| Compound | Symmetry | Functional | Result |
|---|---|---|---|
| Sr-Ag-Ga-Sn compound SrAg2GaSn | No. 5 | MACE-MPA-0 (machine-learned potential) | cell volume (10 atoms) 242.7 Å³ |
| eta-AuSn4 | Ccce | MACE-MPA-0 (machine-learned potential) | cell volume 524.0 Å³; number of formula units Z 4 |
| manganese nickel arsenide (MnNi5As) | No. 123 | DFT-r2SCAN | cell volume (7 atoms) 84.21 Å³ |
| AgSn | P-3m1 | DFT-PBEsol | cell volume (4 atoms) 85.67 Å³; volume per atom 21.42 Å³ |
| beryllium mercury zinc sulfide (BeHgZn3S5) | No. 44 | DFT-PBEsol | cell volume 385.2 Å³; number of atoms in the cell 20 |
| barium iron oxide (Ba4Fe4O9) | No. 69 | r2SCAN+U | cell volume (Z = 4) 1051 Å³ |
| ZnSnPBi | No. 24 | DFT-r2SCAN | cell volume 448.5 Å³; number of atoms in the cell 16; volume per atom 28.03 Å³ |
| cesium potassium sulfide (CsK5S6) | No. 38 | PET-OMAD-S (machine-learned potential) | cell volume (24 atoms) 743.1 Å³ |
| KNaSn2Br6 | R3 | DFT-r2SCAN | cell volume (hexagonal axes) 1107 Å³; number of atoms in the cell 30 |
| rubidium lead tribromide (RbPbBr3) | No. 148 | r2SCAN+rVV10 | cell volume (hexagonal axes) 1202 Å³; number of atoms in the cell 30 |
| GeSb2Se4 | No. 119 | DFT-r2SCAN | cell volume 364.9 Å³; number of formula units Z 2 |
| vanadium rhodium carbide (V2RhC) | No. 160 | r2SCAN+SOC | cell volume (hexagonal axes) 136.4 Å³; number of formula units Z 3 |
| AuCu3-type ThSn3 | Pm-3m | DFT-r2SCAN | cell volume (Z = 1) 106.9 Å³; volume per atom 26.71 Å³ |
| Ta-V-Fe compound Ta2VFe | No. 123 | PET-OMat-S (machine-learned potential) | cell volume (4 atoms) 60.09 Å³ |
| Ga3Al2B3P8 | No. 16 | MACE-MPA-0 (machine-learned potential) | cell volume (16 atoms) 273.2 Å³; volume per atom 17.07 Å³ |
| indium zinc sulfide (ZnIn2S4) | No. 74 | DFT-PBE | cell volume 615.7 Å³; number of formula units Z 4 |